Simulation summary

SrAu6Ge4 (space group I-42m, #121) by r2SCAN -> colour CIELAB (L*) 83, colour CIELAB (a*) -1, colour CIELAB (b*) 0.00, colour CIELAB (C*) 1
Nb4AlSnC2 (space group P-6m2, #187) by r2SCAN -> interband ε2 (3 eV) 16, interband ε2 (5 eV) 13
YScO4 (space group Cm, #8) by r2SCAN -> volume 11.7 Å³ per atom
La2Sn2O7 pyrochlore by HSE06 -> theoretical least direct gap 4.40 eV [expt.: band gap 4.3 eV (pyrochlore)]